Simulation summary

orthorhombic SrNiZnGe2 (#22) / SevenNet-0 (machine-learned potential) / unit cell volume (20 atoms): 383.9 Å³
SnGe7 (P3m1) / GFN1-xTB (tight binding) / unit cell volume: 201.7 Å³ / number of atoms in the cell: 8 / volume per atom: 25.21 Å³